DFT results

Calculations on Tl3Y(BO3)2 in P-3m1 with r2SCAN shifted to the HSE06 gap yield a n_o(589 nm) of 2.36 and a refractive index at 589 nm for light polarized along c of 2.14.
With r2SCAN shifted to the HSE06 gap, we obtain for Li2MnTi2S6 in C2/m a refractive index at 589 nm approximately along c* of 2.87, an index of refraction along b at a wavelength of 589 nm of 3.16 and a n(589 nm) at 8° from the a axis of 3.52.